First-principles data

r2SCAN+rVV10 predicts that LaYTeS (space group R3m) has a computed band gap with spin-orbit coupling of 0.00 eV. DFT (r2SCAN) gives Si (100) with a HfGe2 overlayer an interface energy of 0.675 J/m². r2SCAN+rVV10 predicts that a TiSi2 (010) (Cmcm)/Ca3SnO (100) (Pm-3m) junction (remark: this method failed a lab check: work of separation) has a work of separation of 1.58 J/m². DFT (r2SCAN) predicts that CaLaMg4Pt2 (space group Amm2) has a field gradient Vzz (Ca) of 2.88 ×10²¹ V/m², a field gradient's asymmetry (Ca) of 0.95, a quadrupole coupling size (Ca) of 2.84 MHz, a highest NQR line (Ca) of 0.549 MHz, a field gradient Vzz (La) of 7.71 ×10²¹ V/m² and a field gradient's asymmetry (La) of 0.36. DFT (r2SCAN) predicts that Cs2HAsO4·2H2O (space group P21/c) has a mean on site force constant (Cs) of 33 N/m, a mean on site force constant (H) of 238 N/m, a mean on site force constant (As) of 797 N/m and a mean on site force constant (O) of 352 N/m. PBEsol+DMFT predicts that rhenium on the germanium site in CuAl2-type FeGe2 (on 1 of 16 sublattice sites) has a largest lasting moment of a d shell in the paramagnet of 1.035 μB and a largest instantaneous moment of a d shell of 1.942 μB. DFT (r2SCAN) gives Sc4MgO (space group C2/c) (remark: metallic, and in good metals electrons carry most of the heat) a bulk over shear modulus of 1.94, a longitudinal sound speed of 6.06 km/s, a transverse sound speed of 3.35 km/s, a mean sound speed of 3.73 km/s, a Debye temperature of 410 K and a minimum lattice thermal conductivity of 0.97 W/(m K). r2SCAN+U gives Be3Ge3Mn4O12S (space group P-43n) an electrons per atom (filled shells, O 2p) of 5.1, a band centre from the valence band top (filled shells, O 2p) of -3.40 eV, an electrons per atom (filled shells, S 3p) of 5.2 and a band centre from the valence band top (filled shells, S 3p) of -1.87 eV. DFT (r2SCAN) predicts that Ag2GeHfO5 (space group P212121) has an energy of formation of -1.9 eV/atom. hybrid DFT (HSE06) gives TlPbAsF6 (space group P3) a computed least direct gap of 4.78 eV, a computed band gap with spin-orbit coupling of 4.58 eV and a computed least direct gap with spin-orbit coupling of 4.58 eV. r2SCAN+rVV10 predicts that Mg2Sb2Sr (space group P-3m1) has a quadrupole coupling size (Mg) of 0.236 MHz, a highest NQR line (Mg) of 0.071 MHz, a field gradient Vzz (Sb) of 0.181 ×10²¹ V/m², a field gradient's asymmetry (Sb) of 0.00, a quadrupole coupling size (Sb) of 2.38 MHz and a highest NQR line (Sb) of 0.713 MHz. DFT (r2SCAN) predicts that O3PrRh (space group Pnma) (600 K) has a lattice thermal conductivity within one 100 nm grain (a) of 3.1 W/(m K), a lattice thermal conductivity within one 100 nm grain (b) of 2.8 W/(m K) and a lattice thermal conductivity within one 100 nm grain (c) of 2.8 W/(m K). r2SCAN+rVV10 predicts that C5H10CuO6 (space group P21) has a shear modulus of 12.0 GPa, a Young's modulus of 31.3 GPa, a Poisson ratio of 0.30, a density of 2.12 g/cm³, a hydrostatic bulk modulus of 24.4 GPa and a universal anisotropy index of 1.1. DFT (r2SCAN) predicts that the (001) surface of Ba3SrMo4O16 (space group P1) (ending in Ba over O and O and, on the other side, ending in Ba over O) has a mean surface energy of 0.54 J/m² and a mean tensile surface stress averaged over directions of 0.1 N/m. DFT (PBEsol) predicts that Al2C3N3Ti8 (space group P-3m1) has a density of states within about 0.4 eV of the Fermi level of 0.319 states/eV per atom, a shear modulus (Hill average) of 150.1 GPa, a Young's modulus (Hill average) of 358.4 GPa, an elastic constant C11 of 405.8 GPa, an elastic constant C12 of 90.52 GPa and an elastic constant C13 of 103.8 GPa. hybrid DFT (HSE06) gives Ni2RhTe2 (space group P21/m) a computed band gap of 0.0 eV. r2SCAN+U+rVV10 gives KBa2MnCl8 (space group P-1) a quadrupole coupling size (Ba) of 39.9 MHz, a highest NQR line (Ba) of 21.9 MHz, a field gradient Vzz (Mn) of -1.38 ×10²¹ V/m², a field gradient's asymmetry (Mn) of 0.27, a quadrupole coupling size (Mn) of 11.0 MHz and a highest NQR line (Mn) of 3.25 MHz. DFT (r2SCAN) predicts that B6GdH3O12 (space group R3c) has a volume of 10 Å³/atom. r2SCAN+rVV10 predicts that Ba8PdGa2 (space group C2/m) has an electrons per atom (filled shells, Ga 4p) of 3.2 and a band centre from the Fermi level (filled shells, Ga 4p) of -0.88 eV. r2SCAN+rVV10 gives IrS3Y8 (space group P63mc) a net moment of 0.1 μB/atom. r2SCAN+rVV10 with HSE06 band edges predicts that P42/mnm ZnF2(100) on R-3m KLuS2(10-11) has a valence offset (film less substrate) of -3.23 eV and a conduction offset (film less substrate) of -0.361 eV. DFT (r2SCAN) predicts that CaPdIn5 (space group P4/mmm) has an interband ε2 (3 eV) of 10 and an interband ε2 (5 eV) of 4.6. DFT (r2SCAN) gives Co2GaScY (space group Imm2) an elastic constant (C44) of 22.2 GPa, an elastic constant (C55) of 44.2 GPa and an elastic constant (C66) of 48.5 GPa. r2SCAN+rVV10 gives Ba8N2Pd (space group C2/m) a nearest neighbours (Ba–N) of 2.45 Å and a nearest neighbours (Ba–Pd) of 3.11 Å.